r²SCAN run on Ti5Ga2As in Amm2 finished: arsenic 4s occupation number per atom = 1.5, As 4s-band center vs. E_F (occupied states) = -12.14 eV, arsenic 4p occupation number per atom = 3.8, As 4p-band center vs. E_F (occupied states) = -4.18 eV
r²SCAN run on Sc4Rh7P6 in Im-3m finished: scandium 3d occupation number per atom = 1.9, Sc 3d-band center vs. E_F (occupied states) = -3.40 eV, rhodium 4d occupation number per atom = 8.2, Rh 4d-band center vs. E_F (occupied states) = -3.70 eV, phosphorus 3p occupation number per atom = 3.6, P 3p-band center vs. E_F (occupied states) = -5.10 eV
r2SCAN+rVV10 run on TlBiIn2Br6 in P2_1/c finished: indium 5s occupation number per atom = 1.9, centre of gravity of the occupied In 5s states with respect to the top of the valence band = -2.31 eV, indium 5p occupation number per atom = 0.8, bromine 4p occupation number per atom = 5.4, centre of gravity of the occupied Br 4p states with respect to the top of the valence band = -2.34 eV
r²SCAN run on Cu8Zn2Si in C2/m finished: copper 3d occupation number per atom = 9.8, Cu 3d-band center vs. E_F (occupied states) = -3.38 eV, zinc 3d occupation number per atom = 10, Zn 3d-band center vs. E_F (occupied states) = -7.78 eV, silicon 3p occupation number per atom = 3.5, Si 3p-band center vs. E_F (occupied states) = -4.49 eV
r2SCAN+rVV10 run on Tl3PmY2S6 in C2/m finished: thallium 6s occupation number per atom = 1.9, centre of gravity of the occupied Tl 6s states with respect to the top of the valence band = -4.56 eV, thallium 6p occupation number per atom = 0.9, promethium 5d occupation number per atom = 1.8, yttrium 4d occupation number per atom = 1.7, sulfur 3p occupation number per atom = 4.7
r²SCAN run on half-Heusler YAuSn in F-43m finished: yttrium 4d occupation number per atom = 2.1, centre of gravity of the occupied Y 4d states with respect to the top of the valence band = -2.82 eV, gold 5d occupation number per atom = 9.5, centre of gravity of the occupied Au 5d states with respect to the top of the valence band = -5.54 eV, tin 5s occupation number per atom = 1.4, centre of gravity of the occupied Sn 5s states with respect to the top of the valence band = -7.72 eV
r2SCAN+rVV10 run on Y3In3TiS8 in R-3m finished: yttrium 4d occupation number per atom = 1.8, indium 5s occupation number per atom = 1.8, In 5s-band center vs. E_F (occupied states) = -3.50 eV, indium 5p occupation number per atom = 1.0, titanium 3d occupation number per atom = 2.5, Ti 3d-band center vs. E_F (occupied states) = -3.57 eV
r2SCAN+rVV10 run on Y6PdBi2 in P-62m finished: bismuth 6p occupation number per atom = 3.8, Bi 6p-band center vs. E_F (occupied states) = -3.14 eV
r²SCAN run on V2CrIr9 in P4/mmm finished: vanadium 3d occupation number per atom = 3.8, V 3d-band center vs. E_F (occupied states) = -2.64 eV, chromium 3d occupation number per atom = 5.0, Cr 3d-band center vs. E_F (occupied states) = -2.43 eV, iridium 5d occupation number per atom = 7.9, Ir 5d-band center vs. E_F (occupied states) = -3.72 eV
r2SCAN+rVV10 run on RbPb2LaCl8 in Pmmm finished: rubidium 4p occupation number per atom = 6.0, centre of gravity of the occupied Rb 4p states with respect to the top of the valence band = -8.10 eV, lead 6s occupation number per atom = 2.0, centre of gravity of the occupied Pb 6s states with respect to the top of the valence band = -5.73 eV, lead 6p occupation number per atom = 1.2, lanthanum 5d occupation number per atom = 1.5
r²SCAN run on Rh2Al8Ge in C2/m finished: germanium 4p occupation number per atom = 2.8, Ge 4p-band center vs. E_F (occupied states) = -4.20 eV
r²SCAN run on La4RuAl in C2/c finished: aluminum 3p occupation number per atom = 2.1, Al 3p-band center vs. E_F (occupied states) = -1.21 eV
r²SCAN run on SrPbTeO6 in P-31c finished: tellurium 5p occupation number per atom = 1.2, centre of gravity of the occupied Te 5p states with respect to the top of the valence band = -4.67 eV, oxygen 2p occupation number per atom = 5.0, centre of gravity of the occupied O 2p states with respect to the top of the valence band = -1.86 eV
r2SCAN+U run on double perovskite La2NiRuO6 finished: ruthenium 4d occupation number per atom = 5.9, centre of gravity of the occupied Ru 4d states with respect to the top of the valence band = -4.00 eV, oxygen 2p occupation number per atom = 4.9, centre of gravity of the occupied O 2p states with respect to the top of the valence band = -4.07 eV
r2SCAN+rVV10 run on K3AcBr6 in P21/c finished: potassium 3p occupation number per atom = 6.0, centre of gravity of the occupied K 3p states with respect to the top of the valence band = -11.56 eV, actinium 6d occupation number per atom = 1.7, actinium 5f occupation number per atom = 0.4, centre of gravity of the occupied Ac 5f states with respect to the top of the valence band = -0.53 eV, bromine 4p occupation number per atom = 5.6
r2SCAN+rVV10 run on CsOH·3H2O in P21/c finished: cesium 5p occupation number per atom = 6.0, centre of gravity of the occupied Cs 5p states with respect to the top of the valence band = -6.17 eV, oxygen 2p occupation number per atom = 5.1, centre of gravity of the occupied O 2p states with respect to the top of the valence band = -2.61 eV, hydrogen 1s occupation number per atom = 0.4, centre of gravity of the occupied H 1s states with respect to the top of the valence band = -5.99 eV
r²SCAN run on La2MgCu in P4/mmm finished: lanthanum 5d occupation number per atom = 2.6, La 5d-band center vs. E_F (occupied states) = -1.55 eV, lanthanum 4f occupation number per atom = 0.1, La 4f-band center vs. E_F (occupied states) = -1.14 eV, copper 3d occupation number per atom = 9.7, Cu 3d-band center vs. E_F (occupied states) = -3.08 eV
r2SCAN+rVV10 run on Hg2TeBr3 in P21/c finished: bromine 4p occupation number per atom = 5.6, centre of gravity of the occupied Br 4p states with respect to the top of the valence band = -1.60 eV
r²SCAN run on YIrGa5 in P4/mmm finished: yttrium 4d occupation number per atom = 2.4, Y 4d-band center vs. E_F (occupied states) = -3.04 eV, iridium 5d occupation number per atom = 8.1, Ir 5d-band center vs. E_F (occupied states) = -3.47 eV, gallium 4s occupation number per atom = 1.1, Ga 4s-band center vs. E_F (occupied states) = -6.75 eV
r²SCAN run on La2Pd4GaSn in P-3m1 finished: lanthanum 5d occupation number per atom = 2.0, La 5d-band center vs. E_F (occupied states) = -2.54 eV, lanthanum 4f occupation number per atom = 0.2, La 4f-band center vs. E_F (occupied states) = -2.34 eV, palladium 4d occupation number per atom = 9.3, Pd 4d-band center vs. E_F (occupied states) = -3.29 eV
r²SCAN run on ErTmO2Se in P2_1/m finished: selenium 4p occupation number per atom = 4.8, centre of gravity of the occupied Se 4p states with respect to the top of the valence band = -1.47 eV
r²SCAN run on Y4RhSb in P2_1/m finished: antimony 5p occupation number per atom = 3.9, Sb 5p-band center vs. E_F (occupied states) = -2.97 eV
r²SCAN run on PtCuZnAl in F-43m finished: aluminum 3p occupation number per atom = 2.8, Al 3p-band center vs. E_F (occupied states) = -4.40 eV
r²SCAN run on LaCo3SiB in P6/mmm finished: silicon 3p occupation number per atom = 2.9, Si 3p-band center vs. E_F (occupied states) = -3.93 eV, boron 2p occupation number per atom = 2.6, B 2p-band center vs. E_F (occupied states) = -3.86 eV
r2SCAN+rVV10 run on BiPS4 in P2_1/c finished: bismuth 6s occupation number per atom = 2.0, centre of gravity of the occupied Bi 6s states with respect to the top of the valence band = -9.59 eV, bismuth 6p occupation number per atom = 2.1, phosphorus 3p occupation number per atom = 2.8, sulfur 3p occupation number per atom = 4.5, centre of gravity of the occupied S 3p states with respect to the top of the valence band = -2.19 eV
r²SCAN run on La3PdO6 in R-3 finished: lanthanum 5d occupation number per atom = 1.2, centre of gravity of the occupied La 5d states with respect to the top of the valence band = -2.89 eV, lanthanum 4f occupation number per atom = 0.2, centre of gravity of the occupied La 4f states with respect to the top of the valence band = -1.97 eV, palladium 4d occupation number per atom = 8.2, centre of gravity of the occupied Pd 4d states with respect to the top of the valence band = -3.24 eV
r²SCAN run on CsNH2SO3 in Pnma finished: sulfur 3p occupation number per atom = 1.3, centre of gravity of the occupied S 3p states with respect to the top of the valence band = -5.97 eV, oxygen 2p occupation number per atom = 4.9, centre of gravity of the occupied O 2p states with respect to the top of the valence band = -2.37 eV
r²SCAN run on CePd2GeSi in I4mm finished: cerium 5d occupation number per atom = 2.2, Ce 5d-band center vs. E_F (occupied states) = -2.52 eV, cerium 4f occupation number per atom = 1.1, Ce 4f-band center vs. E_F (occupied states) = -0.41 eV, palladium 4d occupation number per atom = 9.2, Pd 4d-band center vs. E_F (occupied states) = -3.58 eV
r2SCAN+U+rVV10 run on CsTlCuCl4 in P21/m finished: cesium 5p occupation number per atom = 6.0, centre of gravity of the occupied Cs 5p states with respect to the top of the valence band = -6.60 eV, thallium 6s occupation number per atom = 1.9, centre of gravity of the occupied Tl 6s states with respect to the top of the valence band = -2.93 eV, thallium 6p occupation number per atom = 0.8, copper 3d occupation number per atom = 9.3
r²SCAN run on MnNi2AgN in P4/mmm finished: nitrogen 2p occupation number per atom = 4.4, N 2p-band center vs. E_F (occupied states) = -6.17 eV
r²SCAN run on Nd2RhSi3 in P6/mmm finished: neodymium 5d occupation number per atom = 2.2, Nd 5d-band center vs. E_F (occupied states) = -2.42 eV, rhodium 4d occupation number per atom = 8.4, Rh 4d-band center vs. E_F (occupied states) = -2.56 eV, silicon 3p occupation number per atom = 2.9, Si 3p-band center vs. E_F (occupied states) = -3.15 eV
r²SCAN run on tetragonal Er2Ge2O7 finished: erbium 5d occupation number per atom = 1.1, centre of gravity of the occupied Er 5d states with respect to the top of the valence band = -2.38 eV, germanium 4s occupation number per atom = 0.5, centre of gravity of the occupied Ge 4s states with respect to the top of the valence band = -6.58 eV, germanium 4p occupation number per atom = 1.0, centre of gravity of the occupied Ge 4p states with respect to the top of the valence band = -3.51 eV